compound	space group	system	functional	remark	result	expt.
Ba2BiCmO6	#14	-	r2SCAN	-	vibrational free energy (50 K) 45 meV/atom; vibrational free energy (100 K) 41 meV/atom; vibrational free energy (200 K) 25 meV/atom; vibrational free energy (298 K) -1 meV/atom; vibrational free energy (600 K) -120 meV/atom; vibrational free energy (1000 K) -336 meV/atom	-
AgAs2O6	#15	-	r2SCAN	elastically unstable	elastic constant (C44) 23.8 GPa; elastic constant (C55) 24.4 GPa; elastic constant (C66) -18.7 GPa; elastic constant (C15) -3.0 GPa; elastic constant (C25) -3.4 GPa; elastic constant (C35) -13.0 GPa	-
CsCl-type RuSc	-	-	rev-vdW-DF2	-	lattice constant a 3.186 Å	a = 3.203 Å (CsCl type)
Sr3Ga3TaSi2O14 (STGS)	#150	-	r2SCAN	-	highest mode slope 4.0 cm-1/GPa; highest mode Gruneisen parameter 0.42; least Gruneisen parameter of modes from 50 cm-1 -1.0; bulk modulus 105 GPa	-
Zn2CaP2	#164	at 300 kelvin	r2SCAN	-	lattice thermal conductivity within one 100 nm grain (a) 4.6 W/(m K); lattice thermal conductivity within one 100 nm grain (b) 4.6 W/(m K); lattice thermal conductivity within one 100 nm grain (c) 2.6 W/(m K)	-
LaK2P2S7	#14	-	r²SCAN+rVV10	-	bulk modulus 23 GPa	-
AuAgPd2Sc4	#166	-	r2SCAN	-	colour CIELAB (L*) 67; colour CIELAB (a*) 18; colour CIELAB (b*) 18; colour CIELAB (C*) 26	-
SrLaAsS	R3m	-	MACE-MPA-0 (machine-learned potential)	-	lowest optical phonon at the zone centre (negative if imaginary) 90.97 cm⁻¹	-
AgMg2La3	#123	-	r2SCAN	-	magnetic moment 0.0 μB per atom	-
MgRb4Br6	#167	-	r²SCAN+rVV10	-	mean Bader charge (Rb) 0.84 e; mean Bader charge (Mg) 1.72 e; mean Bader charge (Br) -0.85 e	-
AuNiLa2	#26	-	r2SCAN	-	unscreened plasma energy of free electrons 3.07 eV; least unscreened plasma energy over polarisations 2.94 eV; lowest plasmon 11.38 eV; plasmonic quality −ε1/ε2 at 633 nm 0.34; sunlight absorbed by an opaque piece 40 %; daylight through a 10 nm film 28 %	-
Mg2MnNbO6	P1	-	r²SCAN+U shifted to the HSE06 gap	-	refractive index at long wavelengths 2.11; electronic permittivity 4.43; refractive index at 589 nm 2.18; birefringence at long wavelengths 0.141; birefringence at 589 nm 0.170; Abbe number 16	-
PdCaTeO6	#163	-	r2SCAN	-	field gradient Vzz (Ca) -1.73 ×10²¹ V/m²; field gradient's asymmetry (Ca) 0.00; quadrupole coupling size (Ca) 1.70 MHz; highest NQR line (Ca) 0.365 MHz; field gradient Vzz (Te) 5.64 ×10²¹ V/m²; field gradient's asymmetry (Te) 0.00	-
Ni2TbSb2	#129	-	r2SCAN	-	electrons per atom (filled shells, Tb 5d) 2.3; band centre from the Fermi level (filled shells, Tb 5d) -2.78 eV; electrons per atom (filled shells, Ni 3d) 9.0; band centre from the Fermi level (filled shells, Ni 3d) -2.09 eV; electrons per atom (filled shells, Sb 5s) 1.6; band centre from the Fermi level (filled shells, Sb 5s) -10.32 eV	-
MgBiF6	#163	-	r2SCAN	-	electrons per atom (filled shells, Bi 6s) 1.5; band centre from the valence band top (filled shells, Bi 6s) -7.86 eV; electrons per atom (filled shells, Bi 6p) 0.9; band centre from the valence band top (filled shells, Bi 6p) -4.93 eV; electrons per atom (filled shells, F 2p) 5.6; band centre from the valence band top (filled shells, F 2p) -3.25 eV	-
HfSn3Se8	P-3m1	-	LDA	-	volume 24 Å³ per atom	-